hexagonal Mg₂Ir₃Ge (space group P6₃/mmc) by a learned potential, at 300 K with vibrations, on a structure that the potential relaxed and DFT didn't → volume at 300 K with vibrations by a learned potential 15.98 Å³ per atom